Q: What does r²SCAN+U give for Co$_2$O$_3$H$_3$Cl (space group #12)?
A: The vibrational Helmholtz free energy at 50 K is 142 meV/atom, the vibrational Helmholtz free energy at 100 K is 140 meV/atom, the vibrational Helmholtz free energy at 200 K is 132 meV/atom, the vibrational Helmholtz free energy at 298 K is 117 meV/atom, the vibrational Helmholtz free energy at 600 K is 42 meV/atom and the vibrational Helmholtz free energy at 1000 K is -106 meV/atom.

Task: estimate the BEEF-vdW result for RbPSe$_6$ (space group #29).
Answer: ΔE$_f$ -0.36 eV per atom

Q: What does r²SCAN+U give for NiBiSbO$_6$ (space group #102) (at 600 K)?
A: The wavenumber below which modes carry 50% of the heat in a polycrystal with 100 nm grains is 83 cm-1 and the wavenumber below which modes carry 90% of the heat in a polycrystal with 100 nm grains is 212 cm-1.

Q: What does r²SCAN+rVV10 give for InAuTe$_2$ (space group #121)?
A: The electron band mass is 0.30 m₀.

Task: estimate the r2SCAN meta-GGA result for ferroelectric CsH$_2$PO$_4$.
Answer: electron effective mass along an axis tilted 7 degrees from [10−1] 0.46 m₀, b-axis electron effective mass 0.49 m₀ and electron effective mass along an axis tilted 21 degrees from [101] 0.50 m₀

Task: estimate the SevenNet-0 (machine-learned potential) result for BiCoO (space group #166).
Answer: C$_{44}$ 1.94 GPa and Poisson's ratio ν$_H$ in the Hill approximation 0.421

Q: What does r2SCAN meta-GGA give for NiV$_6$Sb (space group #200)?
A: The magnetization M is 0.48 Bohr magnetons per atom.

Task: estimate the r2SCAN meta-GGA result for Ga$_2$GeS (space group #122) (remark: signs depend on the cell's orientation).
Answer: piezoelectric matrix element e$_{14}$ (stress-charge form) 0.46 C m⁻² and piezoelectric matrix element e$_{36}$ (stress-charge form) 0.39 C m⁻²

Q: What does HSE06 + spin-orbit coupling give for Bi$_3$AsS$_6$ (space group #36)?
A: The S (undoped, 900 K) is 31 μV/K.

Task: estimate the HSE06 + spin-orbit coupling result for SnSr$_3$Te$_4$ (space group #123).
Answer: relaxation-time-normalized electrical conductivity of the undoped crystal at 600 K 0.00034 ×10¹⁸ per Ω m s and relaxation-time-normalized electrical conductivity of the undoped crystal at 900 K 0.017 ×10¹⁸ per Ω m s

Task: estimate the r²SCAN+rVV10 result for ThNI (space group #129).
Answer: mean force-constant self-term for Th 267 N/m, mean force-constant self-term for N 195 N/m and mean force-constant self-term for I 48 N/m

Q: What does r2SCAN meta-GGA give for SnIn$_2$PdBa (space group #107)?
A: The plasma frequency is 5.06 eV, the RMS Fermi velocity is 8.09 ×10⁵ m/s, the λ × ρ$_0$ is 15.9 ×10⁻¹⁶ Ω m², the ħω_p,min is 4.64 eV, the ω$_p$,max is 5.25 eV and the ρλ product along the best axis is 14.4 ×10⁻¹⁶ Ω m².